HSE06, on the structure from r²SCAN, of the electrons alone, at long wavelengths gives calcium metaborate(I) a birefringence Δn calculated with HSE06 of 0.130 and a refractive index n (HSE06) of 1.627.